First-principles data

Br₂Cd₂I₂Te₃ [P2₁/m] | r2SCAN+D4 | magnetic moment per formula unit: 0.00 μB
U7Si2As [Aea2] | DFT-r2SCAN (remark: the magnetic order is undecided) | net magnetic moment: 7.45 μB per formula unit
FeGa₂Mn [Pmmm] | DFT-r2SCAN | magnetic moment per formula unit: 0.00 μB
β-GaHO₂ | r2SCAN+D4 | net moment: 0.00 μB/formula unit